compound, symmetry, functional, α_s (opaque sample) [%], luminous transmittance T_lum for a 10 nm thin film [%], hyperbolic window width [eV], average interband contribution to Im(ε) in the 800–2500 nm range
Ni4P4Ti3, Pm, DFT (r2SCAN), 46, 22, 0.00, 35